Simulation summary

compound, space group, theory, result
BaPd2Ga, "R-3m, rhombohedral", SevenNet-0 (machine-learned potential), unit cell volume (hexagonal axes) 290.7 Å³; number of formula units Z 3; volume per atom 24.22 Å³
Cd3Cu3S2Se4, "P-3m1, trigonal", DFT-PBEsol, volume of the conventional unit cell (Z = 1) 218.9 Å³; volume per atom 18.25 Å³
Li3Cu, "Pm-3m, cubic", DFT-PBE, cell volume V (Z = 1) 61.63 Å³
YSc4Zr, "Amm2, orthorhombic", DFT-r2SCAN, volume of the unit cell (Z = 2) 310.1 Å³
zincblende Si0.5Ge0.5, "F-43m, cubic", DFT-PBE, cell volume V 176.8 Å³; number of atoms in the cell 8
AlTaWO7, "P2_1/c, monoclinic", r2SCAN+rVV10, unit cell volume (40 atoms) 429.6 Å³; volume per atom 10.74 Å³
CoNi2O3, P-3m1, MACE-MPA-0 (machine-learned potential), conventional cell volume (Z = 1) 59.05 Å³
CsRbTlInO4, "P2/m, monoclinic", DFT-r2SCAN, volume of the conventional unit cell (8 atoms) 135.1 Å³
Ca6AuMg, C2/m, DFT-PBE, unit cell volume 557.2 Å³; number of atoms in the cell 16
TaSCl3, "P-42_1m, tetragonal", r2SCAN+rVV10, unit-cell volume (Z = 4) 511.8 Å³
VMoB4, "P6/mmm, hexagonal", DFT-r2SCAN, unit cell volume 49.38 Å³; number of atoms in the cell 6; volume per atom 8.230 Å³
ZrSnO4, "Pmn2_1, orthorhombic", DFT-PBEsol, unit cell volume 149.9 Å³; number of atoms in the cell 12
MgTa3H6, "P-3m1, trigonal", DFT-r2SCAN, conventional cell volume 88.60 Å³; number of formula units Z 1
Ac3Pd4H12, "Im-3m, cubic", DFT-r2SCAN, cell volume V (38 atoms) 462.1 Å³
Ta2NbGe6, "C222, orthorhombic", PET-OMat-S (machine-learned potential), volume of the unit cell (Z = 2) 296.3 Å³
Fe2InS2, I4/mmm, MS-PBEl, conventional cell volume 172.0 Å³; number of atoms in the cell 10
HfCu, P-6m2, MACE-MPA-0 (machine-learned potential), unit-cell volume (Z = 1) 35.81 Å³
purple plague (AuAl2), "Fm-3m, cubic", revTPSS, unit cell volume 216.6 Å³; number of formula units Z 4
SrScAlSe4, "P4/nbm, tetragonal", DFT-HSE06, cell volume (Z = 2) 403.1 Å³; volume per atom 28.79 Å³
Pd5Sn, "R32, rhombohedral", DFT-PBEsol, unit cell volume (hexagonal axes) 275.2 Å³; number of atoms in the cell 18
Ta3V4, "I4/mmm, tetragonal", PET-OMat-S (machine-learned potential), unit cell volume 218.2 Å³; number of formula units Z 2
Hg3Se2S, "Cc, monoclinic", r2SCAN+rVV10, unit cell volume 667.4 Å³; number of atoms in the cell 24
InCu3O2, "R-3m, rhombohedral", DFT-PBE, "unit-cell volume (hexagonal axes, 18 atoms) 299.7 Å³; volume per atom 16.65 Å³"
Ta7Mo, "Cmmm, orthorhombic", DFT-PBEsol, unit cell volume (Z = 2) 277.2 Å³; volume per atom 17.32 Å³
Sr2NiRhO6, P1, DFT-r2SCAN, cell volume 118.5 Å³; number of formula units Z 1; volume per atom 11.85 Å³
Zn3P2, "Pn-3m, cubic", DFT-PBE, cell volume (10 atoms) 185.7 Å³
Ga2AlB2Sb5, "Cm, monoclinic", B3LYP, unit cell volume 504.3 Å³; number of formula units Z 2; volume per atom 25.21 Å³
BaAg2SnSe4, "I222, orthorhombic", MACE-MPA-0+D3(BJ) (machine-learned potential), cell volume V (16 atoms) 434.1 Å³; volume per atom 27.13 Å³
I2O5, "P2_1/c, monoclinic", r2SCAN+rVV10, volume of the conventional unit cell (Z = 4) 418.9 Å³
ScBAs2, "Cm, monoclinic", MACE-MPA-0 (machine-learned potential), unit cell volume 419.0 Å³; number of atoms in the cell 24
MgInBr2Cl, P4/mmm, DFT-PBEsol, volume of the unit cell (5 atoms) 134.4 Å³; volume per atom 26.88 Å³
Ga4AlN3Sb2, "R3m, rhombohedral", PET-MAD-S 1.6 (machine-learned potential), "unit cell volume (hexagonal axes, 30 atoms) 505.6 Å³"